Computed values

r²SCAN+U ΔSCF, scaled to measurement run on BaGaLiMgN4Si (No. 82) finished: estimated energy of Ce³⁺'s lowest 4f-5d absorption = 1.98 eV
r²SCAN+U ΔSCF, scaled to measurement run on La3AcO4Cl4 (Pmm2) finished: estimated energy of Ce³⁺'s lowest 4f-5d absorption = 3.89 eV